DFT results

DFT-HSE06 gives EuCuAs (space group P6₃/mmc) a computed Eg (one spin channel) of 0.65 eV.
r2SCAN+D3 gives a-Se-Te-Sb-Si (28.6 at.% Te, 24 at.% Sb and 11 at.% Si, balance Se) (remark: a learned potential made the glass) a form. energy of -0.159 eV per atom.
DFT-r2SCAN gives ThNiAl₄Si₂ (space group P4/mmm) a first-neighbor distance r(Ni–Al) of 2.42 Å, a Si–Si nearest-neighbor distance of 2.49 Å and a first-neighbor distance r(Th–Si) of 3.12 Å.
r2SCAN+rVV10 with HSE06 band edges predicts that a Co interstitial (Coᵢ) in monoclinic As₂Se₃ has an unpaired electron count at charge +1 of 2 and an unpaired electron count at charge -1 of 0.00.
r2SCAN+rVV10 predicts that VTeI (space group P2₁/m) has a number of 3d electrons per vanadium atom in filled states of 3.8, an occupied V 3d band centre relative to the VBM of -1.54 eV, a number of 5s electrons per tellurium atom in filled states of 1.8, an occupied Te 5s band centre relative to the VBM of -10.88 eV, a number of 5p electrons per tellurium atom in filled states of 4.4 and an occupied Te 5p band centre relative to the VBM of -2.39 eV.
MS2 gives spinel Tm₂CdS₄ (remark: 4f levels left out) a computed energy band gap of 1.47 eV. Experimentally, it has an optical gap of 2.4 eV (spinel, approximate, optical absorption).
DFT-r2SCAN gives ScMgPdSn (space group F-43m) a single-crystal elastic constant C11 of 87.8 GPa, a single-crystal elastic constant C12 of 83.8 GPa and a single-crystal elastic constant C44 of 42.8 GPa.
r2SCAN with HSE06 band edges gives a Fe substitutional on La (Fe_La) in hexagonal La₂O₃ (remark: further charges may be stable) a ZPL energy for hole capture by the -1 charge state of 3.32 eV, a reorganisation energy λ for hole capture by a centre of charge -1 of 1.54 eV, a mean phonon energy Eph for capture of a hole by the -1 charge state of 36 meV, a lower bound to the Huang-Rhys S factor for hole capture at a centre in charge state -1 of 43.2, a ΔEb (classical, nonradiative hole capture, q = -1) of 0.51 eV and a photoluminescence peak energy for radiative recombination of a valence-band hole with the defect in charge state -1 of 1.78 eV.
r2SCAN and r2SCAN+rVV10 predicts that beta-KBiP₂Se₆ has a max. EO coefficient rij of 27.4 pm/V, a max. electro-optic FOM (n³r) of 635 pm/V and a maximum electro-optic figure of merit n³r/ε (ε along the field) of 22.2 pm/V.
WC predicts that BaGeF₄ (space group Amm2) has a computed smallest valence-to-conduction band gap at the same k-point of 4.783 eV.
r2SCAN with HSE06 band edges predicts that a Li antisite on the Ho site (Li_Ho) in Li₆Ho(BO₃)₃ (space group P2₁/c) (remark: further charges may be stable; 4f levels left out) has a (−/2−) level relative to the valence band maximum of 2.60 eV and a (−/2−) level's depth below the conduction band minimum of 3.99 eV.
BLYP gives CaCu₄P₂ (space group P4₂/mnm) a density of states N(E) averaged over approximately EF ± 0.4 eV of 0.193 states/eV per atom.
r2SCAN+rVV10 gives Zr₂TaS₅Te (space group Cm) a density of states N(E) averaged over approximately EF ± 0.4 eV of 0.383 states/eV per atom.
DFT-r2SCAN predicts that Co8Si (space group I4/mmm) has a bulk modulus B0 of 203 GPa.
r2SCAN+U gives potassium red bronze (KMo₃O₉) a CBM effective mass of 1.20 m₀.
r2SCANh predicts that CdO (space group Fm3̄m) has an enthalpy of formation of -1.25 eV per atom. Measurements on it find a formation enthalpy of -61 kcal/mol (NaCl structure).